Simulation summary

Task: estimate the PET-OMat-S (machine-learned potential) result for SrPtSbAs [Amm2, No. 38].
Answer: volume of the conventional unit cell (Z = 4) 401.7 Å³